DFT results

Ni9Sn [P4/m] | r2SCAN meta-GGA | cell volume 113.6 Å³ | number of formula units Z 1 | volume per atom 11.36 Å³